First-principles data

* wolframite-type FeMoO4 [P2/c], (110) slab, 10.7 Å thick layer: HSE06 (remark: doubtful: the run may have ended in a false, metastable or unconverged electronic or spin state) magnetization M 0.56 Bohr magnetons per atom
* cubic V6OsSi [Pm-3]: r2SCAN density 8.28 g cm⁻³, cohesive energy of the solid 5.54 eV/atom, electronic DOS g(EF) 0.717 per eV per atom
* tetragonal La2MgAl [P4/mmm]: r2SCAN spectral width of the indefinite-permittivity range 0.00 eV, average interband ε₂ between 800 and 2500 nm 38
* tetragonal La2Pt4GaAl3 [P-4m2]: r2SCAN E_form -1.17 eV/atom
* Ta2PdS6 [C2/m], Cl substituting for S (site 2 of 3), 1 in 18: PBEsol+DMFT largest long-lived d-shell local moment in the paramagnetic state 0.035 Bohr magnetons, highest instantaneous on-site magnetic moment of the d electrons 0.853 Bohr magnetons
* PtRhSbO6 [P-31c]: HSE06 calculated direct band gap 2.30 eV, calculated band gap including spin-orbit coupling 2.25 eV, calculated minimum direct band gap with spin-orbit coupling 2.30 eV
* orthorhombic CrBON [Pmc21]: r2SCAN energy separation to the next valence band of the same spin 0.00 eV
* K2Na2NpS4 [C2/m]: r²SCAN+rVV10 energy above the ground-state hull 60 meV/atom, cohesive energy of the solid 3.92 eV/atom, density 3.17 g cm⁻³, ΔEf with SOC -1.544 eV/atom